DFT results

ZnMgO2 (P3m1, No. 156), H interstitial (H_i) / r2SCAN with HSE06 band edges (remark: further charges may be stable) / transition level above valence band (+1/-1): 3.44 eV / transition level below conduction band (+1/-1): 0.10 eV
Cd4SeS3 (Pmn2_1, No. 31), S vacancy defect (Vac_S), site 4b at 0.25 0.33 0.11 / DD-RSH-CAM (remark: further charges may be stable) / transition level above valence band (+2/0): 1.58 eV / transition level below conduction band (+2/0): 1.03 eV